Computed values

## orthorhombic TiNiBe₄ (#65)
r²SCAN results
density: 4.02 g/cm^3
cohesive energy Ec: 4.37 eV/atom
DOS at the Fermi level: 0.51 per eV per atom

## tetragonal Sr₂CuSbO₆ (#87)
r²SCAN results
density: 6.21 g/cm^3
cohesive energy Ec: 4.76 eV/atom

## tetragonal SiS₂ (#92)
rev-vdW-DF2 results
density: 2.38 g/cm^3
decomposition energy (negative if stable): 69 meV per atom
measured: SiS2 (Ibam): density 2020 kg/m³ (298 K)

## tetragonal ThNi₂ (#139)
PBE results
density: 10.78 g/cm^3
decomposition energy (negative if stable): 4 meV per atom
cohesive energy Ec: 5.72 eV/atom
DOS at the Fermi level: 0.42 per eV per atom

## Hf3TaC4 (Pm-3m)
r²SCAN results
density: 13.13 g/cm^3
cohesive energy Ec: 8.19 eV/atom
DOS at the Fermi level: 0.18 per eV per atom

## CaHg(CO3)2 (R-3)
r²SCAN results
density: 4.88 g/cm^3
decomposition energy (negative if stable): -4 meV per atom
cohesive energy Ec: 5.21 eV/atom

## rhombohedral ZnCo₂MnO₄ (#166)
r²SCAN+U+rVV10 results
density: 6.33 g/cm^3
decomposition energy (negative if stable): 33 meV per atom

## monoclinic RhAuSnBi₃ (#8)
r²SCAN results
density: 11.36 g/cm^3
cohesive energy Ec: 3.22 eV/atom
DOS at the Fermi level: 0.49 per eV per atom

## orthorhombic KTcOF₃ (#63)
r²SCAN results
density: 3.77 g/cm^3
decomposition energy (negative if stable): 105 meV per atom
cohesive energy Ec: 4.56 eV/atom

## trigonal Mo₂In₉S₄ (#164)
r²SCAN+rVV10 results
density: 6.61 g/cm^3
decomposition energy (negative if stable): 24 meV per atom
cohesive energy Ec: 3.58 eV/atom
DOS at the Fermi level: 0.30 per eV per atom

## tetragonal NiPdF₄ (#113)
r²SCAN+U results
density: 5.32 g/cm^3
decomposition energy (negative if stable): 17 meV per atom

## Cu3Au-type PtCu₃
r²SCAN results
density: 12.75 g/cm^3
decomposition energy (negative if stable): -21 meV per atom
DOS at the Fermi level: 0.39 per eV per atom